LuBi2 [Cmce] was studied in PW91, where its cell volume V (24 atoms) equals 723.0 Å³ and its volume per atom equals 30.13 Å³.

Within BEEF-vdW, Hf2PdC [Cmcm] is found to have a unit cell volume (16 atoms) of 251.4 Å³ and a volume per atom of 15.71 Å³.